Simulation summary

1. BaZnO2 (barium zinc oxide) [#62]: r2SCAN electrons per atom (filled shells, Ba 5p) 5.9, band centre from the valence band top (filled shells, Ba 5p) -10.76 eV, electrons per atom (filled shells, Zn 3d) 9.9, band centre from the valence band top (filled shells, Zn 3d) -4.80 eV, electrons per atom (filled shells, O 2p) 5.4, band centre from the valence band top (filled shells, O 2p) -1.57 eV
2. PtNO2F6 [#65]: r2SCAN density of states within about 0.2 eV of the Fermi level 0.540 states/eV per atom, spin polarisation near the Fermi level -93.75 %, largest spin moment on one atom 0.424 μB
3. SrMoF6 (strontium molybdenum fluoride) [#148], (0001) slab, terminated by Sr over 3 F, from the bulk band edges: HSE06 surface electron affinity 3.77 eV
4. BaMn3(PO4)3 [#74], (011) slab, terminated by half a plane of MnO4 over 2 Mn, from the bulk band edges: HSE06 surface ionization energy 6.44 eV
5. Sr2TiO(PO4)2 [#9], V_O, Wyckoff position 4a (0.0, 0.21, 0.0): HSE06 (remark: further charges may be stable) transition level above valence band (+2/+1) 3.60 eV, transition level below conduction band (+2/+1) 0.94 eV
6. InP4N7 [#31]: r2SCAN field gradient Vzz (In) -2.82 ×10²¹ V/m², field gradient's asymmetry (In) 0.83, quadrupole coupling size (In) 52.6 MHz, highest NQR line (In) 8.25 MHz
7. KAlAs2O7 [#2]: r2SCAN (remark: without LO-TO splitting) top optical phonon 996 cm-1
8. MgSnF6 (magnesium tin fluoride) [#225]: r2SCAN nearest neighbours (Sn–F) 1.96 Å, nearest neighbours (Mg–F) 1.97 Å
9. GaCr3TiSe8 [R3m], at 300 K: r2SCAN lattice thermal conductivity 8.2 W/(m K), isotopically pure lattice thermal conductivity 8.4 W/(m K), lattice thermal conductivity in 100 nm grains 3.7 W/(m K), lattice thermal diffusivity 4.7 mm²/s, isochoric heat capacity 1.77 MJ/(m³ K), heat capacity weighted anharmonic linewidth percent of frequency 0.66
10. BiCuO2 [P21/m], (001) surface, ending in O over Bi: r2SCAN+rVV10 surface energy 0.34 J/m2
11. RbKNaSb (rubidium potassium sodium antimonide) [#187]: PET-MAD-S 1.6+D3(BJ) (machine-learned potential) energy of formation -0.59 eV/atom
12. MnFeGa12 intermetallic [#6]: r2SCAN mean Bader basin volume (Mn) 13.0 Å³, mean Bader basin volume (Fe) 13.2 Å³, mean Bader basin volume (Ga) 17.8 Å³
13. BaCu(SO4)2 [#2]: HSE06 calculated band gap 4.10 eV
14. TaNb14In intermetallic [#123]: r2SCAN unscreened plasma energy of free electrons 5.34 eV, lowest plasmon 20.58 eV, plasmonic quality −ε1/ε2 at 633 nm 0.52, sunlight absorbed by an opaque piece 32 %, daylight through a 10 nm film 23 %, width of hyperbolic range 0.00 eV
15. ordered PbZr0.75Ti0.25O3 [#1]: r2SCAN calculated non-polar reference's band gap 2.71 eV
16. Sc3Zr2Sb3 (scandium zirconium antimonide) [#193]: r2SCAN wavelength (dip in reflectance) 400 nm, reflectance (dip in reflectance) 36 %